MACE-MPA-0 (machine-learned potential) gives Co2CuAl2 (space group P3m1) a volume of the conventional unit cell of 66.80 Å³ and a number of atoms in the cell of 5.
r2SCAN meta-GGA predicts that chalcopyrite CdSnAs2 (space group I-42d) has a volume of the conventional unit cell (Z = 4) of 452.7 Å³.
r2SCAN meta-GGA gives Fr2RbZnF6 (space group Fm-3m) a volume of the conventional unit cell of 793.2 Å³ and a number of atoms in the cell of 40.
GGA-PBE gives CsVCl6 (space group C2/c) a volume of the conventional unit cell of 1004 Å³ and a number of atoms in the cell of 32.